Simulation summary

Compound & Symmetry & Functional & Formation energy [eV atom⁻¹] \\
\hline
MnZnMg2O4 & No. 121 & r2SCAN+U & -2.36 \\